## HfRu₄Al₃ (Pmmm)
r2SCAN meta-GGA results
states at the Fermi level per eV per atom of its element (Hf 5d): 0.19
states at the Fermi level per eV per atom of its element (Ru 4d): 1.18
states at the Fermi level per eV per atom of its element (Al 3p): 0.18

## CsBrF₄ (Immm)
r2SCAN meta-GGA results
hole Frohlich coupling: 13.8
mean longitudinal polar phonon: 28 meV

## Ca2Cr(PO4)2·2H2O (P-1)
r2SCAN+U results
energy above hull: 24 meV/atom
density: 3.08 g/cm³

## Cs₅AuO₂Te (P4/mmm), uniaxial [001] strain of +1.5%, laterally clamped
revTPSS results
remark: doubtful
electron effective mass: 0.58 electron masses

## Sr2LaCu2GaO7 (Ima2), at 600 K
r2SCAN meta-GGA results
frequency below which heat is carried in 100 nm grains (50%): 71 cm-1
frequency below which heat is carried in 100 nm grains (90%): 441 cm-1

## NaLa₂GaS₅ (Cmc2₁)
r2SCAN meta-GGA results
quadrupole coupling size (Ga): 2.83 MHz
highest NQR line (Ga): 1.44 MHz

## Pm-3m LaAlO3(110) on Pnnm PtO2(010), fit 2
r2SCAN+rVV10 with HSE06 band edges results
valence offset (film less substrate): -1.40 eV
conduction offset (film less substrate): 1.35 eV

## Rb₃WCl₇ (P4/mbm)
r2SCAN+U+rVV10 results
largest spin moment within a sphere: 1.25 μB
best other order less best altermagnet: -0.5 meV per magnetic atom

## MgCd3Se4 (P-43m), Li on Cd's site
r2SCAN+rVV10 with HSE06 band edges results
remark: further charges may be stable
emission width at 300 K (electron capture at charge 0): 0.43 eV

## Sr2MgAg3Al4 (P-4m2), neutral Al vacancy (site 3 of 3), 30-atom cell
DFT (PBEsol) results
density of states within about 0.4 eV of the Fermi level: 0.522 states/eV per atom

## Cs2K4I5Br (Amm2), +3.6% shear strain between [001] and [010]
HISS+SOC results
computed band gap: 4.83 eV

## TiPt₃S₃Se₅ (Cm), Bi-for-Se substitution (site 5 of 5), site fraction 1/10
r2SCAN+D3(BJ) results
lattice constant a: 22.51 Å
lattice constant b: 3.630 Å
lattice constant c: 6.202 Å
mean distance from the doped site to its 3 nearest neighbours: 2.731 Å
change in volume per atom: -0.480 %